Computed values

| Compound | Space group | Functional | Total spin moment [μB per formula unit] |
|---|---|---|---|
| MnTi3 | P4/mmm, #123 | DFT (r2SCAN) | 0.00 |
| CoRh | P-3m1, #164 | PW91 | 0.00 |
| AgBaF6 | C2/m, #12 | DFT (r2SCAN) | 0.00 |
| Cd7Hg8S8Te8W | P1, #1 | r²SCAN+rVV10 | 0.00 |